Computed values

Calculations on SnCa$_2$S$_4$ in P-4 (wavelength: 589) with HSE06 with independent particles, at long wavelengths yield a long-wave refractive index by independent particles on HSE06's bands of 2.10 and a long-wave birefringence by independent particles on HSE06's bands of 0.115.
Calculations on GaRh3S6 in P21 (wavelength: 248) with HSE06 with independent particles, at long wavelengths yield a long-wave refractive index by independent particles on HSE06's bands of 3.63 and a long-wave birefringence by independent particles on HSE06's bands of 0.071.